Crystal; Symmetry; Case; Functional; Result; observed
triclinic Co(H3PO4)2(H2PO4)2; No. 2; -; r²SCAN+U+rVV10; "effective density of valence states at 300 K 9.1e+20 per cm³; distance to the next valence band of its spin 0.10 eV; distance to the valence top of the other spin 0.55 eV"; -
CaPt2Si; P6222; -; DFT (r2SCAN); "mean Bader basin volume (Ca) 13.7 Å³; mean Bader basin volume (Pt) 25.9 Å³; mean Bader basin volume (Si) 11.5 Å³"; -
monoclinic Ca2AgSi2; No. 12; neutral Ca vacancy (V_Ca); DFT (r2SCAN); change of the net moment by a vacancy 0.00 μB; -
tetragonal Na4RhH5; No. 87; -; r²SCAN+rVV10; volume 12 Å³/atom; -
La3AgIn3Ge2; P-62m; -; DFT (r2SCAN); "unscreened plasma energy of free electrons 2.53 eV; least unscreened plasma energy over polarisations 2.31 eV; lowest plasmon 12.04 eV; sunlight absorbed by an opaque piece 42 %; daylight through a 10 nm film 20 %; width of hyperbolic range 0.00 eV"; -
orthorhombic BaPdPtGa3; No. 63; -; DFT (r2SCAN); "colour CIELAB (L*) 79; colour CIELAB (a*) -4; colour CIELAB (b*) 0.00; colour CIELAB (C*) 4"; -
rhombohedral BaCu2Al; No. 166; +0.75% uniaxial strain along [0001]; DFT (LDA); lowest optical phonon at the zone centre (negative if imaginary) 60.77 cm⁻¹; -
KBa2SbO; P4/mmm; -; BLYP+D3; volume 32 Å³/atom; -
orthorhombic Gd2HfS5; No. 62; -; DFT (r2SCAN); "elastic constant (C11) 129 GPa; elastic constant (C12) 69.3 GPa; elastic constant (C13) 50.4 GPa; elastic constant (C22) 173 GPa; elastic constant (C23) 62.4 GPa; elastic constant (C33) 147 GPa"; -
monoclinic C4H8CdO6; No. 14; -; r²SCAN+rVV10; "nearest neighbours (H–O) 0.97 Å; nearest neighbours (H–C) 1.09 Å; nearest neighbours (C–O) 1.25 Å; nearest neighbours (Cd–O) 2.27 Å"; -
chalcopyrite magnesium silicon arsenide; -; -; Slack's formula on r²SCAN's elastic constants; lattice thermal conductivity at 300 K by Slack's formula 5.3 W/(m K); -
orthorhombic GeS; Pnma; -; r²SCAN+rVV10; formation energy -0.3 eV/atom; formation enthalpy = -69 kJ/mol (298 K)
CeCoPH; P4/nmm; -; DFT (r2SCAN); "absorption of a small sphere in water (400 to 700 nm) 18 μm²/μm³; absorption of a small sphere in water (700 to 1350 nm) 4.9 μm²/μm³"; -
Sc0.75Bi0.25VO4; No. 141; random-alloy phase; DFT (r2SCAN); "mixing energy 13.1 meV/atom; interaction parameter 0.418 eV per shared site; density 4.50 g/cm³; volume above Vegard's law 0.2 %"; -
Mg3MnN3; Cmcm; -; DFT (r2SCAN); electron effective mass 1.70 m_e; -
orthorhombic SrMgCu10; No. 47; neutral Cu vacancy (V_Cu) (site 4 of 5), 24-atom cell; DFT-PBEsol; density of states within about 0.4 eV of the Fermi level 0.345 states/eV per atom; -